Pb5(PO4)3I (#176)
functional: r²SCAN shifted to the HSE06 gap+SOC
computed onset above band gap: 0.92 eV
onset of direct absorption at 10 per μm: 3.87 eV
direct absorption at 589 nm: 0.00 per μm
efficiency of an ideal solar cell 0.5 μm thick by direct absorption: 1.2 %

VPtSi (#62)
functional: r2SCAN
energy above hull: 0.0 meV/atom
cohesive energy: 5.79 eV/atom
density: 10.53 g/cm³
formation energy with spin-orbit coupling: -0.778 eV/atom

RbAgZrSe3 (#11)
functional: r²SCAN+rVV10
electrons per atom (filled shells, Rb 4p): 6.0
band centre from the valence band top (filled shells, Rb 4p): -11.12 eV
electrons per atom (filled shells, Ag 4d): 9.8
band centre from the valence band top (filled shells, Ag 4d): -4.27 eV
electrons per atom (filled shells, Zr 4d): 2.7
electrons per atom (filled shells, Se 4p): 4.8

Sc6AgAl2 (#136)
functional: r2SCAN
field gradient Vzz (Ag): -1.06 ×10²¹ V/m²
field gradient's asymmetry (Ag): 0.80
field gradient Vzz (Al): -0.68 ×10²¹ V/m²
field gradient's asymmetry (Al): 0.59
quadrupole coupling size (Al): 2.40 MHz
highest NQR line (Al): 0.679 MHz

V3Sn(110)/In2O3(110) stack
functional: r²SCAN+rVV10
remark: this method failed a lab check: work of separation
work of separation: 4.39 J/m²

CaSiTeO6 (#188), +3% uniaxial strain along [0001]
functional: r2SCAN
lattice constant a: 4.894 Å
lattice constant c: 10.58 Å
density: 4.414 g/cm³
mean distance to the nearest neighbour: 1.884 Å
shortest distance from Te to its first shell of neighbours: 1.922 Å
longest distance from Te to its first shell of neighbours: 1.922 Å

La6Co2Zn (Immm)
functional: r2SCAN
net magnetic moment: 0.05 μB per atom

Co8O2(TeO6)(AsO4)2 (#64)
functional: r²SCAN+U
largest atomic moment: 2.60 μB
magnetisation: 0.00 T
lead of parallel spins over the best other order: -20 meV per magnetic atom

Ag3SbSe3 (P21/c)
functional: r2SCAN
formation energy: -0.20 eV per atom

La5RuAg4 (#123)
functional: r2SCAN
field gradient Vzz (Ru): 0.78 ×10²¹ V/m²
field gradient's asymmetry (Ru): 0.00
quadrupole coupling size (Ru): 8.69 MHz
highest NQR line (Ru): 2.61 MHz

C6H10Ag2I2N2S2 (#2)
functional: r²SCAN+rVV10
energy above hull: 181 meV/atom
cohesive energy: 4.05 eV/atom
density: 3.36 g/cm³
formation energy with spin-orbit coupling: -0.110 eV/atom

V2NiAl (#123)
functional: r²SCAN+SOC
orbital moments (spins along c, V): -0.014 μB
orbital moments (spins along a, V): -0.010 μB

SrPdCuGa2 (#119)
functional: r2SCAN
states at the Fermi level per eV per atom of its element (Sr 4d): 0.35
states at the Fermi level per eV per atom of its element (Pd 4d): 0.22
states at the Fermi level per eV per atom of its element (Cu 3d): 0.11
states at the Fermi level per eV per atom of its element (Ga 4s): 0.063
states at the Fermi level per eV per atom of its element (Ga 4p): 0.49

Hf2ON2 (#1)
functional: r²SCAN+SOC
valence spin splitting: 13 meV
valence spin splitting coefficient α: 0.13 eV Å
conduction spin splitting: 0.00 meV
conduction spin splitting coefficient α: 0.07 eV Å

Mg8IrBi2 (#12)
functional: r2SCAN
permittivity at 633 nm (ε1): 4.0
permittivity at 633 nm (ε2): 27

BaZr3O4F6 (#225), at 600 K
functional: r2SCAN
frequency below which heat is carried (50%): 67 cm-1
frequency below which heat is carried (90%): 228 cm-1